Simulation summary

| compound | symmetry | system | functional | remark | result | observed |
|---|---|---|---|---|---|---|
| tetragonal Mg₂Ti₃Fe₂ | I4/mmm | (001) slab | r2SCAN | - | workfunction 3.44 eV | - |
| hexagonal Eu₄OCl₆ | P6₃mc | - | r2SCAN+rVV10 | - | C11 71.4 GPa; C12 36.7 GPa; C13 29.7 GPa; C33 60.5 GPa; C44 14.9 GPa | - |
| cubic Tm₂S₃ | Ia-3 | - | HSE06 | 4f levels left out | calculated VBM–CBM gap 3.19 eV | Tm2S3 (cubic): band gap = 2.43 eV |
| RbPaF6 | Cmme | electrons | r2SCAN+SOC | The electrons are so heavy that they may hop rather than move in bands, which the calculation assumes | maximum power factor per unit relaxation time (PF/τ) at room temperature 7.9 ×10¹⁰ W/(m K² s); maximum power factor per unit relaxation time (PF/τ) at 600 K 7.4 ×10¹⁰ W/(m K² s); maximum power factor per unit relaxation time (PF/τ) at 900 K 6.1 ×10¹⁰ W/(m K² s) | - |
| monoclinic Y₃Cu₂Sn₄ | C2/m | - | r2SCAN | - | interband ε2 at 0.5 eV 40; interband ε2 at 0.75 eV 28; interband ε2 at 1 eV 27; interband ε2 at 1.25 eV 24; interband ε2 at 1.5 eV 24; interband ε2 at 2 eV 18 | - |
| orthorhombic Mo₂Si₂O₇ | Fdd2 | - | r2SCAN+U | - | ΔEf -2.50 eV per atom | - |
| Li3CuCl4 | R3m | - | PBEsol | - | average electron effective mass 0.43 mₑ | - |
| Ga3Sn5 | P4/mmm | - | r2SCAN | - | ρλ figure of merit along the worst transport axis 7.18 ×10⁻¹⁶ Ω m² | - |
| hexagonal La₂O₃ | P-3m1 | nitrogen-hafnium pair (N_O–Hf_La) | HSE06 | a level of Hf_La–N_O(-1) may be missing | trap level Et − Ev (0/-1) 4.89 eV; trap depth Ec − Et (0/-1) 0.42 eV | - |
| orthorhombic Sc₃HfN₄ | Cmmm | - | r2SCAN | - | B0 230 GPa | - |
| monoclinic CoPdBr₄ | C2/c | - | r2SCAN+U+rVV10 | - | in-plane conduction-band effective mass 1.2 mₑ; electron density-of-states effective mass 2.8 mₑ; effective DOS Nc (T = 300 K) 1.1e+20 cm⁻³; energy difference from the first conduction band to the next with the same spin 0.03 eV; effective mass of holes 3.8 mₑ; hole effective mass parallel to the layers 2.8 mₑ | - |
| tetragonal CaAu₄Ga₂ | I4/mmm | - | r2SCAN | - | electronic DOS at the Fermi energy 0.30 per eV per atom | - |